Simulation summary

Tl4VCl7 in C2/m
functional: r²SCAN+U+rVV10
unit-cell volume: 684.2 Å³
number of atoms in the cell: 24

Ba$_3$Dy$_4$O$_9$ in P3
functional: r²SCAN
conventional cell volume: 1096 Å³
number of formula units Z: 4
volume per atom: 17.12 Å³

Ca$_2$Sn$_3$O$_8$ in C2/m
functional: r²SCANh
unit cell volume (26 atoms): 357.2 Å³
volume per atom: 13.74 Å³

Ba2Pd in P4/mmm
functional: GGA-PBEsol
volume of the conventional unit cell: 123.9 Å³
number of formula units Z: 1